Calculated properties

evGW@r2SCAN gives Al$_{6}$P$_{4}$SbAs [C222, No. 21] a theoretical smallest direct gap of 2.062 eV.